Computed values

| crystal | symmetry | case | theory | Seebeck coefficient at 900 K and a carrier concentration of 1e+18 cm⁻³ [μV/K] | Seebeck coefficient at 900 K and a carrier concentration of 1e+19 cm⁻³ [μV/K] | Seebeck coefficient at 900 K and a carrier concentration of 1e+20 cm⁻³ [μV/K] | Seebeck coefficient at 900 K and a carrier concentration of 1e+21 cm⁻³ [μV/K] |
|---|---|---|---|---|---|---|---|
| Mg4TiN4 | P-1, #2 | hole-type charge carriers | HSE06+SOC | 822 | 624 | 426 | 229 |